Formula  Symmetry  Case  Theory  Result
TaMnFeGa  F-43m  -  r2SCAN  Ta magnetic moment -0.58 μ_B; Mn magnetic moment 3.33 μ_B; Fe magnetic moment 2.57 μ_B
NbVO5  Pnma  -  r2SCAN  net spin moment 0.00 μ_B/atom
UB2O6  C2  2D sheet, 1-layer slab  MACE-MPA-0+D3(BJ) (machine-learned potential)  cleavage energy E_cl 0.36 J m⁻²
Ag4SnF10  I4/m  -  HSE06  calculated minimum direct band gap 0.50 eV